DFT results

tetragonal tin monophosphide was studied in r2SCAN, where its unscreened plasma energy ħω_pl equals 7.4 eV, its RMS Fermi speed equals 1.39 ×10⁶ m/s, its sum of the spin-up and spin-down DOS at the Fermi energy equals 0.24 per eV per atom, its electron–phonon mass-enhancement parameter λ equals 0.37, its transport electron-phonon coupling constant equals 0.43 and its phonon energy at which the cumulative transport electron-phonon coupling reaches half its total equals 25 meV.
Te on Se's site in Ba4In2Te2Se5 (P4/mbm) (site 8k at 0.34 0.84 0.2) was studied in r2SCAN+rVV10 with HSE06 band edges (remark: further charges may be stable), where its transition level ε(0/+1) measured from the VBM equals 0.30 eV and its transition level ε(0/+1) measured down from the CBM equals 2.36 eV.
tetragonal Mn₂FeIr (P4/mmm, #123) was studied in r2SCAN, where its mass density equals 11.22 g/cc, its E_compound − E_competing phases equals 52 meV atom⁻¹, its cohesive energy of the solid equals 4.82 eV atom⁻¹ and its electronic DOS g(EF) equals 0.67 per eV per atom.
Within r2SCAN + spin-orbit coupling, n-type conduction in NASICON-type magnesium titanium phosphate (remark: The electrons are so heavy that they may hop rather than move in bands, which the calculation assumes) is found to have a Seebeck coefficient at 900 K and a carrier concentration of 1e+18 cm⁻³ of -845 μV/K, a Seebeck coefficient at 900 K and a carrier concentration of 1e+19 cm⁻³ of -647 μV/K, a Seebeck coefficient at 900 K and a carrier concentration of 1e+20 cm⁻³ of -448 μV/K and a Seebeck coefficient at 900 K and a carrier concentration of 1e+21 cm⁻³ of -250 μV/K.
Zn-site Co in tetragonal ZnGa₂Se₄ (zinc selenogallate) (P-42m, #111) was studied in r2SCAN with HSE06 band edges (remark: further charges may be stable), where its ZPL energy for electron capture by the +1 charge state equals 1.89 eV, its structural relaxation energy after a defect of charge +1 captures an electron equals 0.23 eV, its average phonon energy ⟨ħω⟩ for electron trapping at a defect of charge +1 equals 23 meV, its lower bound on the electron–phonon coupling strength (Huang–Rhys S) for electron capture at defect charge +1 equals 10.1, its classical barrier height Eb for radiationless electron capture at defect charge +1 equals 2.98 eV and its photoluminescence peak energy for radiative recombination of a conduction-band electron with the defect in charge state +1 equals 1.66 eV.
hexagonal Dy₃BeCrS₇ (P6₃, #173) was studied in r2SCAN shifted to the HSE06 gap, where its n∞ equals 2.63, its high-frequency dielectric constant ε∞ equals 6.94, its real refractive index (589 nm) equals 2.95, its Δn (long-wavelength limit) equals 0.060, its birefringence (λ = 589 nm) equals 0.183 and its absorption threshold for vertical transitions at α = 1 μm⁻¹ equals 2.14 eV.
Within HSE06 + spin-orbit coupling, p-type carriers in tetragonal CaTi₄O₉ (P4/n, #85) is found to have a Seebeck coefficient at 900 K and a carrier concentration of 1e+18 cm⁻³ of 838 μV/K, a Seebeck coefficient at 900 K and a carrier concentration of 1e+19 cm⁻³ of 639 μV/K, a Seebeck coefficient at 900 K and a carrier concentration of 1e+20 cm⁻³ of 441 μV/K and a Seebeck coefficient at 900 K and a carrier concentration of 1e+21 cm⁻³ of 241 μV/K.
N-type conduction in monoclinic Al₄(P₂S₆)₃ (C2, #5) was studied in HSE06 + spin-orbit coupling, where its maximum S²σ/τ at 300 K equals 12 ×10¹⁰ W/(m K² s), its maximum S²σ/τ at 600 K equals 31 ×10¹⁰ W/(m K² s) and its maximum S²σ/τ at 900 K equals 46 ×10¹⁰ W/(m K² s).
Within r2SCAN+rVV10, cubic Sr₄P₂Te (Fd-3m, #227) is found to have an electron DOS mass mde of 0.47 m0, an effective density of states in the conduction band at 300 K of 8e+18 cm^-3, a gap to the next-higher conduction band of 0.76 eV, a hole mass of 3.6 m0, a density of states effective mass of holes of 9.5 m0 and a VB effective density of states at 300 K of 7.3e+20 cm^-3.
trigonal BaZnO₂ (barium zinc oxide) (P3₁21, #152) was studied in B3LYP (remark: without LO-TO splitting), where its top zone-centre optical mode equals 603 cm-1.
Within r2SCAN, hexagonal Zr₃PdPt₂In₃ (P-62m, #189) is found to have a magnitude of e²qQ/h at the Pd site of 97.0 MHz, a position of the highest-frequency peak in the palladium NQR spectrum of 29.1 MHz, an indium electric field gradient (Vzz) of 4.72 ×10²¹ V/m², an In quadrupolar asymmetry parameter ηQ of 0.61, a magnitude of e²qQ/h at the In site of 88.1 MHz and a position of the highest-frequency peak in the indium NQR spectrum of 14.2 MHz.
tetragonal Rb₂MnSnO₄ (I-4, #82) was studied in r2SCAN+U, where its energy above the ground-state hull equals 30 meV atom⁻¹, its mass density equals 4.56 g/cc and its spin-orbit-corrected formation energy per atom equals -1.833 eV atom⁻¹.
Within r2SCAN, orthorhombic AgTa₃O₈ (Ibam, #72) (at 300 K) is found to have a κ_lat (a axis) of 3.5 W m⁻¹ K⁻¹, a κ_lat (b axis) of 2.7 W m⁻¹ K⁻¹ and a phonon thermal conductivity parallel to c of 2.8 W m⁻¹ K⁻¹.
Within r2SCAN+rVV10, the (0 0 1) surface of monoclinic Ge₂SeS (P2₁/m, #11) (Ge-terminated, with Se beneath) is found to have a γ_surf of 0.25 J m-2.
rhombohedral Fr₂Cu₃ZrF₁₂ (R-3m, #166) was studied in r2SCAN, where its net magnetization equals 0.06 Bohr magnetons per atom.
Within WC, tetragonal CsRbNa₂S₂ (P4mm, #99) is found to have a calculated lowest direct bandgap of 2.519 eV.
A 2D form of monoclinic Cd₂SnBr₆ (C2/m, #12) (2 layers) was studied in HSE06+D3, where its average nearest-neighbor distance ⟨dNN⟩ equals 2.814 Å, its thickness between the outermost atoms equals 9.853 Å and its average interlayer spacing equals 6.533 Å.
N-type conduction in tetragonal BaAgTeF (P4/nmm, #129) was studied in HSE06 + spin-orbit coupling, where its Seebeck coefficient at 900 K and a carrier concentration of 1e+18 cm⁻³ equals -509 μV/K, its Seebeck coefficient at 900 K and a carrier concentration of 1e+19 cm⁻³ equals -316 μV/K, its Seebeck coefficient at 900 K and a carrier concentration of 1e+20 cm⁻³ equals -160 μV/K and its Seebeck coefficient at 900 K and a carrier concentration of 1e+21 cm⁻³ equals -96 μV/K.
Within r2SCAN, orthorhombic Sr₂BeUS₅ (Cmc2₁, #36) is found to have a hole effective mass along the a axis of 0.52 m0 and an effective hole mass along the crystallographic c axis of 5.1 m0.
cubic CaIr₄As₁₂ (Im-3, #204) was studied in r2SCAN, where its interband part of Im ε(ω) at a photon energy of 3 eV equals 19 and its interband part of Im ε(ω) at a photon energy of 5 eV equals 14.
Within r2SCAN+U, triclinic BaCuZn₂F₈ (P-1, #2) is found to have an energy above the ground-state hull of 99 meV atom⁻¹ and a mass density of 4.63 g/cc.
monoclinic La₃Zn₇Ga₄ (C2/m, #12) was studied in r2SCAN, where its nearest-neighbour Zn–Ga distance equals 2.56 Å, its first-neighbor distance r(Zn–Zn) equals 2.57 Å and its nearest-neighbour La–Zn distance equals 3.13 Å.
tetragonal Y₂ScMgN (P4/mmm, #123) was studied in r2SCAN, where its resistivity–mean free path product along the worst axis equals 26.4 ×10⁻¹⁶ Ω m².
Cd2GeSe4 (I-42m) was studied in r2SCAN+rVV10, where its E(VB) − E(VB−1) equals 0.00 eV.
Pm-3m ScPt(110) on Cmcm Ta3N5(001) was studied in r2SCAN+rVV10 with HSE06 band edges (remark: this method failed a lab check: a barrier's change between two metals on one substrate), where its Schottky barrier to the conduction band equals 0.19 eV and its Schottky barrier to the valence band equals 2.05 eV.
Within r2SCAN+rVV10, orthorhombic CsK₅O₂I₂ (Cmmm, #65) is found to have an average electron effective mass of 0.37 m0.
Within r2SCAN+rVV10, F-43m ZnTe(110) on Fm-3m NaI(100) is found to have a work of separation per unit area of 0.15 J m-2, a d_min (film–substrate) of 3.03 Å and a dipole potential step across the interface of 0.50 eV.
Within r2SCAN, Li4RuH6 (R-3c) is found to have an ab-plane hole mass of 8.5 m0 and an effective hole mass along the crystallographic c axis of 11 m0.
Within r2SCAN, monoclinic CsTi₃O(PO₄)(P₂O₇)₂ (Cm, #8) is found to have a max. polar LO freq. of 1266 cm-1.
Within r2SCAN, Sr2PdGa3Al4 (P-4m2) is found to have a bare plasma frequency ωpl of 4.47 eV, a root-mean-square Fermi velocity of 7.16 ×10⁵ m/s, a figure of merit ρ0λ of 18.8 ×10⁻¹⁶ Ω m², a ħω_p,min of 2.72 eV, a highest plasma frequency ωp in any direction of 5.13 eV and a resistivity–mean free path product along the best axis of 14.5 ×10⁻¹⁶ Ω m².
rhombohedral Y₂NO (R-3m, #166) was studied in r2SCAN, where its atomic volume equals 14.2 Å^3/atom.
Within r2SCAN, IrGaAl4 (I41/amd) is found to have a gallium electric field gradient (Vzz) of 1.03 ×10²¹ V/m², a Ga quadrupolar asymmetry parameter ηQ of 0.00, a magnitude of e²qQ/h at the Ga site of 4.25 MHz, a position of the highest-frequency peak in the gallium NQR spectrum of 2.12 MHz, an aluminum electric field gradient (Vzz) of -2.48 ×10²¹ V/m² and an Al quadrupolar asymmetry parameter ηQ of 0.81.